r2SCAN run on In1 Mo1 N2 (P-31m, No. 162) finished: atomic volume = 13 Å^3/atom
HSE06 run on Mg2 S3 Se1 Zn2 (C2, No. 5) (remark: doubtful: it includes the strain energy of another functional's geometry) finished: enthalpy of mixing ΔH_mix from the I-42d end members MgZnSe2 and MgZnS2 = 4.679 meV atom⁻¹
HSE06 run on tusionite (MnSn(BO3)2), (01-12) surface, terminated by half a plane of O over half a plane of B2O2, half a plane of O and MnSn, from the bulk band edges finished: surface electron affinity χ = 3.7 eV
r2SCAN run on As1 Bi1 Cl4 Cs10 S8 (Imm2, No. 44), (101) surface (remark: may be polar) finished: surface formation energy = 0.2 J/m^2